orthorhombic BaCaZn4 (No. 71); r2SCAN meta-GGA; ⟨V_Bader⟩(Ba) 27.9 Å3; ⟨V_Bader⟩(Ca) 16.1 Å3; ⟨V_Bader⟩(Zn) 26.4 Å3